DFT results

With GAM, we obtain for Fe₄Ni₃ (I4/mmm) (remark: doubtful: it includes the strain energy of another functional's geometry) a formation energy per atom of 0.02 eV per atom.

With r2SCAN+U, we obtain for V₂CoBaNa₂O₈ (P3̄) a Vzz(V) of -1.79 ×10²¹ V/m², a quadrupole asymmetry parameter for vanadium of 0.04, an absolute value of eQV_zz/h at the vanadium nucleus of 2.26 MHz and a highest ν_NQR(V) of 0.483 MHz.

Calculations on the point defect Na_Sr in SrLi₂GeS₄ (I4̄2m) (under the most favorable growth conditions for the defect) with r2SCAN with HSE06 band edges yield an energy of defect formation with the Fermi level at the gap centre of -0.15 eV.

Calculations on manganese titanate-I with Meep, on r2SCAN+U with the gap of HSE06 yield a wire-grid extinction ratio (ER) at λ = 193 nm of 34.7 dB and a WGP transmittance at 193 nm of 26 %.

With r2SCAN+rVV10, we obtain for ScMgCuTe₃ (P2₁/m) (remark: elastically unstable) an elastic stiffness constant C46 of 7.6 GPa.

Calculations on the (101̄0) facet of Ca₅Sb₃ (P6₃/mcm) with r2SCAN+rVV10 yield an E_surf of 0.79 J m⁻².

Experiment gives LaNbO4 (C2/c) a refractive index of 2.087 (at 589 nm, least principal value). Calculations on LaNbO4 (P2/c) with r2SCAN+D3(BJ)-ATM yield a lowest optical phonon frequency at Γ (imaginary shown as negative) of 111.0 cm^-1, a direction-averaged optical dielectric constant of 4.569 and an isotropically averaged refractive index n(λ → ∞) of 2.137.

Calculations on the point defect Alᵢ in B-tantalum pentoxide with DFT-HSE06 yield a (2+/3+) charge transition level above the VBM of 4.17 eV and a (2+/3+) charge transition level below the CBM of 0.54 eV.

Calculations on free carriers (electrons) in SrBi₂Ta₂O₉ (strontium bismuth tantalate) (Aea2) with r2SCAN + spin-orbit coupling yield a thermopower at room temperature for a doping level of 1e+18 cm⁻³ of -470 μV/K, a thermopower at room temperature for a doping level of 1e+19 cm⁻³ of -272 μV/K, a thermopower at room temperature for a doping level of 1e+20 cm⁻³ of -98 μV/K and a thermopower at room temperature for a doping level of 1e+21 cm⁻³ of -32 μV/K.

With r2SCAN+rVV10 with HSE06 band edges, we obtain for hexagonal Co(101̄0) on tetragonal ZrO₂(001), coincidence cell 2 (remark: this method failed a lab check: a barrier's change between two metals on one substrate) a φBn of 1.47 eV and a φBp of 4.22 eV.

With DFT-r2SCAN, we obtain for Sn₂Ru₂Sc (Pmmn) an ε2^inter(3 eV) of 12 and an ε2^inter(5 eV) of 11.

Calculations on Ba₂FeNbO₆ (barium iron niobate) (Fm3̄m) with r2SCAN+U yield an elastic stiffness constant C11 of 264 GPa, an elastic stiffness constant C12 of 115 GPa and an elastic stiffness constant C44 of 109 GPa.

With full matrix elements in PBEsol, on HSE06's bands, we obtain for Cd₂AsI (I4̄2d) (carriers: holes) a μh from full matrix elements of 39 cm²/Vs.

With r2SCAN + spin-orbit coupling, we obtain for electrons in rock-salt SnSe (Fm-3m) (remark: The undoped crystal's own electrons and holes change the coefficient by 10 μV/K or more up to 10¹⁸ per cm³ at 300 K, up to 10¹⁹ at 600 K and up to 10²⁰ at 900 K, and the second set's often at heavier doping and lower temperature too. Those values hang on the gap, and on giving electrons and holes the same relaxation time. r2SCAN usually makes a gap too narrow. HSE06 gives these bands a gap of 0.20 eV) a maximum PF/τ at room temperature of 30 ×10¹⁰ W/(m K² s), a maximum PF/τ at 600 K of 57 ×10¹⁰ W/(m K² s) and a maximum PF/τ at 900 K of 92 ×10¹⁰ W/(m K² s).

With r2SCAN+rVV10, we obtain for Sr3Bi2O (Cmcm) a Sr 4d partial density of states at the Fermi level per eV per Sr atom of 0.052, a Bi 6s partial density of states at the Fermi level per eV per Bi atom of 0.014, a Bi 6p partial density of states at the Fermi level per eV per Bi atom of 0.32 and an O 2p partial density of states at the Fermi level per eV per O atom of 0.005.

In the lab, undoped BaTiO3 (tetragonal, P4mm) shows a band gap of 3.2 eV. With MS0, we obtain for the point defect Ni_Ti (site 1 of 2) in BaTiO₃ (barium titanate) (C222₁) (site fraction 1/6) a calculated widest band gap in the vicinity of the Fermi level of 1.377 eV and a calculated energy separation between the highest filled and lowest empty states of 1.377 eV.

Calculations on VLiK₂O₄ (C2/m) with DFT-r2SCAN (remark: without LO-TO splitting) yield a highest-frequency Γ mode without LO–TO splitting of 882 cm^-1.

Calculations on the (010) surface of Cu2CdSnSeS3 (Cm) (ending in CuS over CuS, from the bulk band edges) with DFT-HSE06 yield a surface ionisation energy of 6.18 eV.

Calculations on YSrSi (P4/nmm) with MACE-MPA-0 (machine-learned potential) yield a single-crystal elastic constant C44 of 17.45 GPa, a νH of 0.311, an isotropic aggregate VP of 3.940 km s⁻¹, a polycrystalline transverse sound velocity of 2.064 km s⁻¹ and a Debye temperature from elastic constants of 221.8 K.

Calculations on Pr2NiSn4 (Pnma) with DFT-r2SCAN yield a width of the hyperbolic energy window of 0.00 eV, a CIE 1976 a,b chroma of 2, a lightness index L* of 78, a color coordinate a* of 0.00, a CIE 1976 colour parameter b* of 2 and a lowest principal plasma energy of 2.35 eV.

With rSCAN, we obtain for IrLa (P6₃/mmc) a formation energy per atom of -0.83 eV per atom.

Calculations on C₂₀H₁₂AgN₃O₃ (P1̄) with r2SCAN+rVV10 yield an electron effective mass of 2.60 m_e.

With r2SCAN+rVV10, we obtain for CrLiP₂S₆ (C2/c) an absolute value of eQV_zz/h at the chromium nucleus of 0.853 MHz, a highest ν_NQR(Cr) of 0.455 MHz, a Vzz(P) of 0.62 ×10²¹ V/m² and a quadrupole asymmetry parameter for phosphorus of 0.80.

Calculations on TlZr₃S (Cmcm) with r2SCAN, for the best-conducting or the mean polarisation (remark: above a zero of ε1 at 1.19 eV that is too damped to count) yield a lowest plasmon energy (best-conducting or mean polarization) of 16.80 eV.

With r2SCAN-L, we obtain for AgZrSi (P6̄m2) a density of electronic states g(E) within roughly 0.2 eV on either side of the Fermi level of 0.557 states/eV per atom and a mean carrier speed at the Fermi energy of 2.596 10⁵ m/s.

Calculations on Ti4In5Al (P4/m) with DFT-r2SCAN yield an intraband plasma frequency of 2.55 eV, an rms band velocity at the Fermi level of 3.02 ×10⁵ m/s, a product of resistivity and mean free path of 25.0 ×10⁻¹⁶ Ω m², a min. plasma freq. of 1.76 eV, a largest principal value of ωp of 2.86 eV and a ρλ product along the best axis of 20.9 ×10⁻¹⁶ Ω m².

Calculations on MnSrN₂ (P2₁) with DFT-r2SCAN (remark: the magnetic order is undecided) yield a maximum local magnetic moment of 2.88 μ_B and a magnetisation μ0M of 0.00 T.

With r2SCAN with HSE06 band edges, we obtain for N on Sn's site in BaGaSnH (P3m1) (in equilibrium with the phases into which the crystal would decompose) an energy of defect formation with the Fermi level at the gap centre of 3.20 eV.

Calculations on the Mössbauer hyperfine parameters of 119Sn in Sn₂BaS₄ (Pnma) with r2SCAN+rVV10 yield a ⟨δ⟩ relative to CaSnO₃ or SnO₂ of 2.68 mm/s.

With r2SCAN+rVV10, we obtain for the (0001) facet of In₃ScS₆ (R3) an E_surf of 0.41 J m⁻².

Calculations on Ti₄C₂AsS (P6̄m2) with DFT-r2SCAN yield a volume-specific absorption cross-section σ_abs/V of a small sphere in H₂O (400–700 nm) of 15 μm²/μm³ and a volume-specific absorption cross-section σ_abs/V of a small sphere in H₂O (700–1350 nm) of 5.9 μm²/μm³.

With r2SCAN+rVV10, we obtain for Tb₁₀B₂Br₁₅ (P1̄) a (ρλ)_max (worst transport axis) of 194 ×10⁻¹⁶ Ω m².